Simulation summary

Crystal	Symmetry	Method	Result
In2GaAlSeS5	P1	DFT (r2SCAN)	unit cell volume 204.8 Å³; number of atoms in the cell 10
VReO6	P1	DFT (r2SCAN)	unit cell volume (8 atoms) 104.0 Å³
B2 LaIn	-	DFT (LDA)	unit cell volume 57.19 Å³; number of atoms in the cell 2
YAg2Al2	I4/mmm	hybrid DFT (HSE06)	unit cell volume 201.6 Å³; number of formula units Z 2